Simulation summary

Task: estimate the r²SCAN result for Ta₂W₂Mo [No. 166].
Answer: volume of the conventional unit cell (hexagonal axes) 247.9 Å³, number of formula units Z 3 and volume per atom 16.53 Å³

Q: What does r²SCAN give for Mn₆WO₁₂ [No. 148]?
A: The volume of the conventional unit cell (hexagonal axes, Z = 3) is 586.5 Å³.

Q: What does GGA-PBEsol give for In₃GaP₄ [No. 47]?
A: The volume of the conventional unit cell is 159.5 Å³, the number of formula units Z is 1 and the volume per atom is 19.93 Å³.

Q: What does r²SCAN give for silver aluminium telluride (AgAlTe₂) [No. 84]?
A: The volume of the conventional unit cell (Z = 2) is 289.6 Å³.

Q: What does HSE give for InGaAl₂P₂Sb₂ [No. 6]?
A: The volume of the conventional unit cell is 206.6 Å³, the number of atoms in the cell is 8 and the volume per atom is 25.83 Å³.

Q: What does r²SCAN give for CoNi₄BiSb₄ [No. 63]?
A: The volume of the conventional unit cell is 699.6 Å³ and the number of atoms in the cell is 40.

Task: estimate the GGA-PBEsol result for CsGeI2Br [P4/mmm].
Answer: volume of the conventional unit cell (Z = 1) 190.0 Å³ and volume per atom 37.99 Å³

Task: estimate the PET-MAD-S 1.6 (machine-learned potential) result for SiGe₅P₈ [No. 6].
Answer: volume of the conventional unit cell (14 atoms) 320.7 Å³

Q: What does optPBE-vdW give for AlB₂N₃ [No. 119]?
A: The volume of the conventional unit cell is 89.30 Å³ and the number of formula units Z is 2.

Task: estimate the r²SCAN result for Ta₆PtSn [No. 200].
Answer: volume of the conventional unit cell 143.0 Å³ and number of atoms in the cell 8

Task: estimate the GGA-PBEsol result for TaNbPd₁₀Ag₄ [No. 65].
Answer: volume of the conventional unit cell 488.9 Å³, number of formula units Z 2 and volume per atom 15.28 Å³

Q: What does r²SCAN give for CsKPH [No. 156]?
A: The volume of the conventional unit cell (4 atoms) is 126.9 Å³.